When Co9Al7 in Pm-3m is calculated with DFT-r2SCAN, the magnetic moment per atom is 0.00 μ_B/atom.